First-principles data

DFT-r2SCAN run on Ca2Ni2Zn (#15) finished: R(450 nm) = 54 %, R(550 nm) = 58 %, R(633 nm) = 60 %, R(650 nm) = 59 %
DFT-r2SCAN run on Ba2Bi2O5 (#14) finished: ion-clamped dielectric constant = 4.76, ionic dielectric constant = 32.0, refractive index = 2.18, birefringence magnitude = 0.186, below-gap reflectance = 0.138, αel = 22.5 Å³ per formula unit
r2SCAN with HSE06 band edges run on Ca3Ge2As4 (#14), N replacing As, 4e Wyckoff site, (x, y, z) = (0.03, 0.69, 0.22) finished: (0/−2) CTL above the VBM = 1.20 eV, (0/−2) CTL below the CBM = 0.02 eV
r2SCAN+rVV10 run on GeO2N (#10) finished: Pugh ratio (K/G) = 1.79, longitudinal elastic wave velocity (vl) = 4.31 km/s, speed of sound (transverse waves) = 2.44 km/s, average elastic wave velocity vm = 2.71 km/s, θD = 345 K, minimum phonon thermal conductivity = 0.93 W m-1 K-1
DFT-r2SCAN run on La2Au3Sn (#25) finished: average QTAIM atomic volume of La = 22.1 Å³, average QTAIM atomic volume of Au = 26.6 Å³, average QTAIM atomic volume of Sn = 27.1 Å³
DFT-r2SCAN run on Mg3IrIn3Ge2 (#189) finished: In quadrupolar coupling magnitude = 153 MHz, highest ν_NQR(In) = 24.3 MHz, asymmetry parameter of the electric field gradient at Ge = 0.00
dielectric-dependent PBE0 run on GaN–a-InPrO3 interface (remark: a learned potential made the glass; 4f levels left out) finished: computed electronic band gap of the insulating layer = 3.830 eV
r2SCAN+rVV10 run on Rb2MgPo2 (Ibam) finished: formation energy from the elements = -1.05 eV/atom
r2SCAN+U and HSE06 run on CoRh2TiO6 (R3) finished: peak electromechanical coupling k² of the shear thickness mode = 9.2 %, max. e31,f (clamped film) = 1.20 C/m², energy-harvesting figure of merit FOM_max = 10.0 GPa
DFT-r2SCAN run on Pt8Al (I4/mmm), -2% uniaxial strain along [001] finished: density of states within about 0.2 eV of the Fermi energy = 0.865 states/eV per atom, strain energy = 2.441 meV atom⁻¹, uniaxial stress σ (positive in tension) = -2.593 GPa
r2SCAN+U+rVV10 run on vanadium(II) bromide (VBr2) (#164), temp. 600 K finished: median speed of heat-carrying phonons along the lowest-κ direction = 1.1 km/s, median lifetime of heat-carrying phonons along the direction of lowest thermal conductivity = 12 ps
DFT-r2SCAN run on Ba3Sn2O7 (#139), temp. 600 K finished: Λ_median of heat-carrying phonons = 16 nm, κ-weighted median phonon speed = 2.9 km/s, median lifetime of heat-carrying phonons = 5.6 ps
DFT-PBEsol run on MgCuZn2Se4 (I-42m), (100) surface, 14.0 Å film finished: surface energy γ = 0.52 J/m^2
DFT-r2SCAN run on YNi4Pt (Cmmm) finished: unscreened Drude plasma energy = 4.36 eV, minimum unscreened plasma energy over polarizations = 4.19 eV, localized surface plasmon resonance quality factor −ε1/ε2 at 633 nm = 0.29, solar absorptivity of the opaque material = 35 %, T_vis of a 10 nm film = 21 %, bandwidth of hyperbolic dispersion = 0.00 eV
DFT-r2SCAN run on FrSb(PO4)2 (P-3) finished: ab-plane hole mass = 7.3 m_e, hole effective mass along c = 2.3 m_e
r2SCAN+rVV10 run on Sc5HfC4 (C2/m) finished: largest local moment = 0.09 μB, μ0M = 0.08 T, Fermi-level spin polarization magnitude = 34 %
DFT-r2SCAN run on Rh2CdGa (P4/mmm) finished: bandwidth of hyperbolic dispersion = 0.00 eV, average interband ε₂ between 800 and 2500 nm = 19
PET-OMat-S (machine-learned potential) run on ordered Mg0.5Cd0.5S0.75Se0.25 (#8) finished: formation energy from the elements = -1.01 eV/atom
DFT-r2SCAN run on Zr3PtS (Cmcm) finished: absorption cross section per unit volume of a small sphere in water from 400 to 700 nm = 18 μm²/μm³, absorption cross section per unit volume of a small sphere in water from 700 to 1350 nm = 4.4 μm²/μm³
DFT-r2SCAN run on Mg4Rh2Cu (R-3m) finished: formation energy from the elements = -0.28 eV/atom
DFT-r2SCAN run on vanadium pentoxide (V2O5) (#43) finished: highest infrared-active longitudinal optical mode frequency = 1105 cm-1
DFT (LDA) run on UPtIn (#189) finished: magnetization M = 0.69 μB/atom; vs observed: saturation moment per atom 0.0833 μB (Fe2P type, polycrystal, 4.2 K, spontaneous moment)
r2SCAN+rVV10 run on Ba2Pd2Al (R-3m) finished: ħω_p = 3.65 eV, vF,rms = 5.54 ×10⁵ m/s, product of electrical resistivity ρ and carrier mean free path λ = 22.3 ×10⁻¹⁶ Ω m², minimum unscreened plasma frequency = 1.86 eV, plasma frequency along the direction where it is highest = 4.27 eV, resistivity–mean free path product along the best axis = 16.9 ×10⁻¹⁶ Ω m²
DFT-r2SCAN run on Sr3Sn2O7(1 0 0) surface (#139), Sr3Sn2O7-terminated, with Sr3Sn2O7 beneath, from the bulk band edges finished: surface electron affinity χ = 2.00 eV